Calculated properties

We ran spin-polarised G₀W₀@r²SCAN (with PBEsol+U's spin-orbit coupling added) on Ca2MnWO6 (space group R3) and found that its conduction band edge spin splitting (r2SCAN+G0W0 with SOC) is 0.00 eV, its r2SCAN+G0W0 band gap with SOC is 2.90 eV and its spin-orbit-corrected offset of the lowest empty d level above EC in single-shot GW starting from r2SCAN is 0.00 eV.

We ran r²SCAN0+SOC on Cd₂SeTe (space group R3m) (cell parameters taken from Hg₂SeTe) and found that its computed minimum direct energy gap is 1.538 eV.

We ran r²SCAN+rVV10 on CsPbPSe₄ (space group Pnma) and found that its atomic volume is 31.1 Å^3/atom.

When Cu₃ZrSe₄ (space group P-43m) is calculated with PBEsol, the ωln is 11.4 meV, the λL (clean limit) is 99 nm, the intrinsic coherence length ξ0 is 1886 nm and the twice the first moment of the Eliashberg function α²F(ω) is 105 meV².

We ran the Bethe-Salpeter equation (on r²SCAN's bands) on Li₂SrP₄O₁₂ (space group C2) and found that its Eb^BSE (lowest singlet exciton) is 1.371 eV, its energy of the first bright exciton relative to the lowest singlet exciton is 549 meV, its total oscillator strength of the first bright excitonic transition is 0.19 per nm³, its oscillator strength f of the lowest-energy bright exciton, maximized over light polarization is 0.6 per nm³ and its E(S1) − E(T1) is 179.4 meV.

We ran r²SCAN+U on MgCrVO₄ (space group P4₁22) and found that its atomic volume is 10.5 Å^3/atom.

We ran HSE06 on LiAl(TeO₃)₂ (space group P2₁) and found that its computed lowest direct bandgap is 5.46 eV.

We ran r2SCAN on LaCuSe2 (space group P21/c) and found that its mass per unit volume is 6.40 g/cm3, its signed distance to the hull of all other phases (positive above) is -17 meV/atom and its E_coh is 4.76 eV/atom. In the lab, LaCuSe2 (P21/c) shows a density of 6.65 g/cm³ (monoclinic, X-ray).

When ferroelectric CDP is calculated with r²SCAN+rVV10, the mass per unit volume is 3.39 g/cm3, the signed distance to the hull of all other phases (positive above) is -17 meV/atom and the E_coh is 4.55 eV/atom. In the lab, CsH2PO4 (monoclinic, P21/m) shows a density of 3.2 g/cm³.

We ran PBE on a neutral vacant Ti site in TiSiC₂ (space group P6₃mc) (cell size N_atoms = 32) and found that its computed occupied-unoccupied gap is 0.000 eV and its computed largest eigenvalue gap in the neighborhood of the Fermi level is 0.239 eV.

When WTiO4 (space group Pmn21) (+2% biaxial strain in the (001) plane) is calculated with LDA, the average DOS within approximately ±0.4 eV of the Fermi level is 0.442 states/eV per atom.

When ilmenite-type lithium metatantalate (space group R-3) is calculated with HSE06, the computed E_gap is 6.07 eV. Measurements on LiTaO3 (R3c) find a band gap of 4.7 eV.

We ran PBEsol on FeMnPdNi (space group Pmmm) and found that its net spin moment is 1.76 μB/atom.

When MgAl₃Te₄I (space group P3m1) (carriers: electrons) is calculated with derived from a calculation of masses (PBEsol's bands fitted to HSE06's, with spin-orbit coupling), the limited electron m*_DOS (HSE06) is 1.69 m0.

When zinc-blende SnGe (+3% biaxial strain parallel to (001), zero out-of-plane strain) is calculated with WC, the average DOS within approximately ±0.2 eV of the Fermi level is 0.079 states/eV per atom, the energy relative to the unstrained structure is 17.36 meV/atom and the average in-plane stress (tensile positive) is 3.049 GPa.

We ran r2SCAN on PdPt3S4 (space group P42/m) and found that its mass per unit volume is 9.92 g/cm3, its signed distance to the hull of all other phases (positive above) is 23 meV/atom and its E_coh is 4.62 eV/atom.

We ran PBEsol on PtAg₃ (space group Pmmm) and found that its formation enthalpy is 0.01 eV/atom.

When Mg₂AsI (space group P-3m1) is calculated with r²SCAN+rVV10, the net spin moment is 0.00 μB/atom.

When delta-AuSn (space group P6₃/mmc) (under biaxial strain of -0.8% in the (11-20) plane) is calculated with r2SCAN, the average DOS within approximately ±0.2 eV of the Fermi level is 0.313 states/eV per atom, the Fermi-surface average of vF is 11.98 10⁵ m/s, the Drude plasma energy ħω_p averaged over directions is 7.459 eV, the directionally averaged resistivity–mean free path product is 11.12 10⁻¹⁶ Ω m², the energy relative to the unstrained structure is 1.131 meV/atom and the average in-plane stress (tensile positive) is -1.049 GPa.

We ran HSE06 on RbTlIn₃Br₅ (space group P1) and found that its computed E_gap is 2.45 eV.

We ran r²SCAN+rVV10 on Ba₂Cd₃Bi₄ (space group Cmce) and found that its formation enthalpy is -0.60 eV/atom.

When NbSiC₂ (space group P6₃mc) is calculated with r2SCAN, the average DOS within approximately ±0.2 eV of the Fermi level is 0.415 states/eV per atom.

We ran r²SCAN+rVV10 on Cd₇Te₆I₂ (space group P-4m2) and found that its formation enthalpy is -0.55 eV/atom.

When Cs₂BiReO₆ (space group Cm) is calculated with r2SCAN, the mass per unit volume is 5.34 g/cm3, the signed distance to the hull of all other phases (positive above) is 166 meV/atom and the E_coh is 4.49 eV/atom.